r2SCAN+U gives CrNdO₄ (I4₁/amd) a me* of 4.40 m0.